DFT results

Crystal	Symmetry	Case	Method	Remark	Result	observed
monoclinic ZnAgPtLa2	P2_1/m, no. 11	-	r²SCAN	-	E_above_hull 60 meV per atom; crystal binding energy relative to isolated atoms 4.24 eV/atom; density of states at the Fermi energy 0.75 per eV per atom; γ_bare 8.85 mJ/(mol K²); volumetric mass density 8.61 g cm⁻³; DFT+SOC formation energy -0.653 eV/atom	-
tetragonal GaNi5P	P4/mmm, no. 123	under biaxial strain of -2% in the (100) plane	PBEsol+DMFT	-	Sommerfeld coefficient 3.353 mJ/(mol K²)	-
orthorhombic Ca4SbNTe	Cmcm, no. 63	-	r2SCAN+rVV10	-	CV at 50 K 51.1 J/(mol K); CV at 100 K 105.7 J/(mol K); CV at 200 K 147.7 J/(mol K); CV at 298 K 161.0 J/(mol K); CV at 600 K 170.8 J/(mol K); CV at 1000 K 172.9 J/(mol K)	-
Cs2O2	Immm	-	r2SCAN+rVV10	-	phonon entropy at 50 K 29.6 J/(mol K); phonon entropy at 100 K 67.2 J/(mol K); phonon entropy at 200 K 120.0 J/(mol K); phonon entropy at 298 K 154.8 J/(mol K); phonon entropy at 600 K 220.4 J/(mol K); phonon entropy at 1000 K 270.0 J/(mol K)	standard entropy 144.34 J/(mol K) (298.15 K)
orthorhombic PtIrMoW	Pmmm, no. 47	-	r²SCAN	-	lowest optical phonon frequency at Γ (imaginary shown as negative) 88.79 1/cm; linear CTE α_avg (300 K) 6.784 ppm/°C; Grüneisen constant γ at 300 K 2.512; isobaric heat capacity at 300 K 98.36 J/(mol K); third-law entropy at 298.15 K 141.08 J/(mol K)	-
monoclinic InFeY	C2/m, no. 12	-	r²SCAN	-	E_above_hull 235 meV per atom; crystal binding energy relative to isolated atoms 3.91 eV/atom; density of states at the Fermi energy 0.50 per eV per atom; γ_bare 3.51 mJ/(mol K²); volumetric mass density 6.59 g cm⁻³	-
monoclinic Pt2Ti2S5O3	Cm, no. 8	-	PBEsol+DMFT	-	Sommerfeld coefficient 2.02 mJ/(mol K²)	-
melt-quenched amorphous Ni–Ti–N (50 at.% Ni, 28 at.% Ti and 22 at.% N)	-	-	r²SCAN	a learned potential made the glass; the alloy has partly unmixed; some cells are partly ordered	phonon entropy at 300 K 2.97 k_B per atom; zero-point energy 50.5 meV per atom	-